Cs$_{2}$NaNbOF$_{5}$ (space group #107) by DFT-r2SCAN → unit-cell volume (Z = 2) 347.8 Å³
In$_{2}$Ga$_{4}$AlAsSb$_{6}$ (space group #8) by DFT-PBEsol → conventional cell volume 820.6 Å³, number of atoms in the cell 28, volume per atom 29.31 Å³